PBEsol run on TiGeSi4N8 (F-43m) finished: lowest optical phonon at the zone centre (negative if imaginary) = 261.3 cm⁻¹, mean electronic relative permittivity = 6.818, long-wavelength refractive index (mean over directions) = 2.611, birefringence (extraordinary less ordinary index) = 0.000
r2SCAN run on Li2Ni3F12 (R-3) finished: computed band gap = 1.10 eV